Calculations on cubic SrY₂O₄ (strontium yttrium oxide) (#227) with PBEsol yield a conventional cell volume (56 atoms) of 916.7 Å³ and a volume per atom of 16.37 Å³.

With LDA, we obtain for trigonal ordered Hg₀.₅Zn₀.₅S₀.₇₅Se₀.₂₅ (#156) a conventional cell volume (8 atoms) of 175.8 Å³.

Calculations on B32 LiZn with PBE yield a conventional cell volume of 226.6 Å³ and a number of formula units Z of 8.

Calculations on orthorhombic La₂PdCu₃ intermetallic (#25) with PET-OMat-S (machine-learned potential) yield a conventional cell volume (6 atoms) of 128.1 Å³ and a volume per atom of 21.36 Å³.

With SevenNet-0 (machine-learned potential), we obtain for orthorhombic SiSn (#44) a conventional cell volume of 327.4 Å³, a number of formula units Z of 6 and a volume per atom of 27.28 Å³.

With r2SCAN, we obtain for hexagonal Ca₃AuAl₃Si₂ (calcium gold aluminum silicide) (#189) a conventional cell volume (Z = 1) of 182.4 Å³.

With HSE06, we obtain for Pb3CdSTe3 (R3m) a conventional cell volume (hexagonal axes) of 737.2 Å³ and a number of atoms in the cell of 24.

With PBEsol, we obtain for Zr2WTiO8 (Pm) a conventional cell volume (12 atoms) of 142.0 Å³.

Calculations on orthorhombic Ca₂Sn intermetallic (#62) with PET-OMAD-S (machine-learned potential) yield a conventional cell volume (Z = 4) of 359.9 Å³.

Calculations on tetragonal NbAs (niobium arsenide) (#109) with r2SCAN yield a conventional cell volume of 142.0 Å³ and a number of atoms in the cell of 8.

With r2SCAN, we obtain for tetragonal Y₅Ni₂Sn intermetallic (#140) a conventional cell volume of 789.1 Å³, a number of atoms in the cell of 32 and a volume per atom of 24.66 Å³.

With PBEsol, we obtain for monoclinic PtPdGeSi (#6) a conventional cell volume of 123.2 Å³, a number of atoms in the cell of 8 and a volume per atom of 15.40 Å³.